When orthorhombic BaGeN2 [Cmce, #64] is calculated with DFT-r2SCAN, the density-of-states mass of the electrons is 0.36 mₑ, the electron mass in the lightest direction is 0.28 mₑ, the electron mass in the heaviest direction is 0.49 mₑ, the electrons' distance to the next band at their edge is 0.67 eV, the density-of-states mass of the holes is 2.08 mₑ and the hole mass in the lightest direction is 0.81 mₑ. When tetragonal K2PtBr5 [P4/m, #83] is calculated with DFT-r2SCAN, the volume is 34.5 Å³/atom. We ran PET-OMat, quasi-harmonic to first order (on a structure that the potential relaxed and DFT didn't) on tetragonal SrTmPb [I4/mmm, #139] and found that its mean linear thermal expansion at 300 K by a learned potential is 16.5 10⁻⁶/K, its thermal expansion along a at 300 K by a learned potential is 9.5 10⁻⁶/K, its thermal expansion along b at 300 K by a learned potential is 9.5 10⁻⁶/K and its thermal expansion along c at 300 K by a learned potential is 30.5 10⁻⁶/K. We ran DFT-r2SCAN on orthorhombic TlTaB2O6 [Pna21, #33] and found that its density is 6.12 g/cm³, its energy above competing phases is -1 meV/atom and its cohesive energy is 6.50 eV/atom.